First-principles data

Within r2SCAN, Zr₄ON₃ (space group No. 65) is found to have a T_lum (film thickness 10 nm) of 37 %, a hyperbolic spectral bandwidth Δ(ħω) of 0.00 eV and an average interband ε₂ between 800 and 2500 nm of 43.
Within r2SCAN, Sc₂LaO₂N (space group No. 164) is found to have a T_lum (film thickness 10 nm) of 72 %, a hyperbolic spectral bandwidth Δ(ħω) of 0.00 eV and an average interband ε₂ between 800 and 2500 nm of 30.
Within r2SCAN, Au₂PtBa₄ (space group No. 12) is found to have a T_lum (film thickness 10 nm) of 64 %, a hyperbolic spectral bandwidth Δ(ħω) of 0.00 eV and an average interband ε₂ between 800 and 2500 nm of 23.
Au₃Ba₄Br (space group No. 65) was studied in r2SCAN, where its T_lum (film thickness 10 nm) equals 84 %, its hyperbolic spectral bandwidth Δ(ħω) equals 0.00 eV and its average interband ε₂ between 800 and 2500 nm equals 26.